Simulation summary

Task: estimate the optPBE-vdW result for the As4 Ga2 In3 P1 (010) surface (Cm, #8) (8.3 Å film).
Answer: surface electron affinity 4.16 eV